{"compound": "CrB-type manganese monoboride (MnB)", "system": "(001) biaxial strain, ε = +3%", "measured": "unstrained MnB (Pnma): Sommerfeld coefficient = 5.48 mJ/(mol K²)", "method": "PBEsol+DMFT", "γel [mJ/(mol K²)]": 18.550}
{"compound": "Zr4Ti2O3 (zirconium titanium oxide)", "space_group": "C2/m, No. 12", "method": "PBEsol+DMFT", "γel [mJ/(mol K²)]": 7.569}
{"compound": "NiIrGe2 (nickel iridium germanide)", "space_group": "Pmc21, No. 26", "system": "1/1 superlattice", "method": "PBEsol+DMFT", "γel [mJ/(mol K²)]": 3.312}
{"compound": "Co2AuSn", "space_group": "P4/mmm", "system": "-2% biaxial strain in the (100) plane", "method": "PBEsol+DMFT", "γel [mJ/(mol K²)]": 32.140}
{"compound": "Ti2I3Br3", "space_group": "Amm2, No. 38", "method": "PBEsol+DMFT", "γel [mJ/(mol K²)]": 46.696}
{"compound": "YMn2Cd", "space_group": "R3m", "method": "PBEsol+DMFT", "γel [mJ/(mol K²)]": 29.304}
{"compound": "Ti2MnPt2CoAl2", "space_group": "P-4m2, No. 115", "method": "PBEsol+DMFT", "γel [mJ/(mol K²)]": 21.432}
{"compound": "Co3AlCu2", "space_group": "Amm2", "method": "PBEsol+DMFT", "γel [mJ/(mol K²)]": 71.22}